Calculated properties

formula; symmetry; case; theory; remark; result
WMnCo2; P4/mmm; -; r2SCAN + spin-orbit coupling; -; "m_L(Mn) with spins along the c direction 0.019 μB; m_L(Co) with spins along the c direction 0.082 μB; orbital moment μ_L of Co for spins parallel to the a axis 0.072 μB"
monoclinic HgMn(SeO4)2; C2/m, monoclinic; -; r2SCAN+U; -; "antiferromagnetic ordering temperature 3.1 K; mean-field ordering temperature 21 K; asymptotic Curie temperature -21 K; width of the magnon spectrum 2.3 meV; spin-wave velocity v_sw (maximum) 1.9 km s⁻¹"
tetragonal Sr2Pt3ZnSb4; P-4m2, tetragonal; -; HSE06; -; calculated band gap with SOC 0.00 eV
hexagonal BaHfSi3O9; P-6c2, hexagonal; erbium dopant on a barium site; r2SCAN with HSE06 band edges; -; PL FWHM (300 K, hole capture, initial charge 0) 0.63 eV
Sb/AlN(000-1) stack; -; -; r2SCAN with HSE06 band edges; this method failed its lab check; "Schottky barrier height for electrons 2.26 eV; Schottky barrier height for holes 3.35 eV"
trigonal Mg4SnZnO6; P-3m1, trigonal; -; SevenNet-0+D3(BJ) (machine-learned potential); -; E_form -2.25 eV/atom
cubic TiNi4Au; F-43m, cubic; -; r2SCAN; -; bulk elastic modulus 210 GPa
tetragonal Sc5Ru4Hg; P4/mmm, tetragonal; -; r2SCAN; -; electronic density of states at the Fermi level N(E_F) 0.58 per eV per atom